First-principles data

Task: estimate the r²SCAN with independent particles and HSE06's gap result for InO(OH) in Pmn2₁.
Answer: Abbe value 35.1, polarization anisotropy of the absorption onset 0.39 eV, high-frequency dielectric constant ε∞ in the independent-particle approximation 3.53, theoretical maximum solar cell efficiency for a film 500 nm thick 0.3 % and optical absorption coefficient α at 589 nm 0.00 per μm